Simulation summary

compound & symmetry & system & observed & functional & remark & result \\
\hline
La3Ir0.5Nb0.5O7 & Cmcm & random alloy & - & r²SCAN & - & mean separation between nearest-neighbor iridium and oxygen atoms 1.98 Å; mean separation between nearest-neighbor niobium and oxygen atoms 2.00 Å \\
Lu2PtSi & Amm2 & - & - & r²SCAN & - & electronic DOS at the Fermi energy 0.57 per eV per atom \\
Ba-Sr-Ni compound BaSrNi3 & #156 & - & - & r²SCAN+rVV10 & - & ε2^inter(0.5 eV) 65; ε2^inter(0.75 eV) 43; ε2^inter(1 eV) 28; ε2^inter(1.25 eV) 18; ε2^inter(1.5 eV) 13; ε2^inter(2 eV) 10 \\
Pnma MoO3(100) on I-42d ZnSiAs2(110) & - & - & - & r²SCAN+rVV10 & - & work of separation 0.60 J m-2; minimum atom–atom distance between film and substrate 1.68 Å; interfacial dipole 1.14 eV \\
KBaCu3O6 & Cmcm & - & - & r²SCAN+U & - & volume per atom 16 Å³ per atom \\
ScAl7N8 (scandium aluminum nitride) & #8 & (0 0 1) face & - & band alignment in G0W0 (on r²SCAN's bands) & - & E_vac − E_VBM (G0W0, lowest-energy surface) 6.82 eV; EA (G0W0, most stable surface) 0.84 eV \\
YCu3Te3 (yttrium copper telluride) & #58 & - & YCu3Te3 (trigonal, P-3): band gap 0.72 eV (thermal gap from conductivity) & HSE & - & calculated E_gap 1.0 eV \\
Y3TiO6 (yttrium titanium oxide) & #148 & - & - & r²SCAN+U & - & formation energy -3.8 eV per atom \\
MnCoAlSi (manganese cobalt aluminum silicide) & #47 & - & - & r²SCAN & - & local magnetic moment on Mn 1.37 μ_B; local magnetic moment on Co -0.69 μ_B; local magnetic moment on Si -0.04 μ_B \\
LaRhGa2Si (lanthanum rhodium gallium silicide) & #44 & - & - & r²SCAN & - & λ at the reflectance dip 670 nm; reflectivity at the bottom of the spectral dip 50 % \\
LiSr4B3N6 & Im-3m & - & - & r²SCAN & - & band gap pressure coefficient 36.1 meV/GPa; calculated derivative of the band gap with respect to ln V -2.87 eV; calculated direct-gap volume deformation potential aV -4.71 eV; bulk modulus −V(∂P/∂V) 79.4 GPa \\
Fr2LiPuI6 (francium lithium plutonium iodide) & #225 & - & - & r²SCAN+U & - & absolute value of the spin moment μS at the Pu site (SOC included) 4.75 μ_B; net μ_spin (SOC) 4.86 μB per formula unit \\
Zn2Ge2AsP3 & #5 & zinc vacancy defect & - & DD-RSH-CAM & further charges may be stable & (+2/+1) charge transition level above the VBM 0.17 eV; (+2/+1) charge transition level below the CBM 1.63 eV; (+1/0) charge transition level above the VBM 0.36 eV; donor ionization energy (+1/0) 1.43 eV; (0/-2) charge transition level above the VBM 0.42 eV; (0/-2) charge transition level below the CBM 1.37 eV \\
NaCd2Cl5 (sodium cadmium chloride) & #63 & - & - & r²SCAN+rVV10 & - & average Bader volume of Na 9.2 Å³; average Bader volume of Cd 16.2 Å³; average Bader volume of Cl 31.5 Å³ \\
L12 Pt3Pb & - & p-type conduction & - & r²SCAN with spin–orbit coupling & The undoped crystal's own electrons and holes change the coefficient by 10 μV/K or more up to 10²¹ per cm³ at 300 K, up to 10²¹ at 600 K and up to 10²¹ at 900 K, and the second set's often at heavier doping and lower temperature too. Those values hang on the overlap, and on giving electrons and holes the same relaxation time. HSE06 gives these bands no gap & S (600 K, doping 1e+18 cm⁻³) 25 μV K⁻¹; S (600 K, doping 1e+19 cm⁻³) 25 μV K⁻¹; S (600 K, doping 1e+20 cm⁻³) 28 μV K⁻¹; S (600 K, doping 1e+21 cm⁻³) 44 μV K⁻¹ \\
Sr-Ir-Cu-Sn compound Sr2IrCu3Sn4 & #115 & - & - & r²SCAN & - & average Sr Bader charge 1.40 e; average Ir Bader charge -1.24 e; average Cu Bader charge -0.38 e; average Sn Bader charge -0.11 e \\